Calculated properties

compound & symmetry & functional & average electron effective mass [m0] \\
\hline
Rb2K2IrO4 & C2/m & r2SCAN & 9.20 \\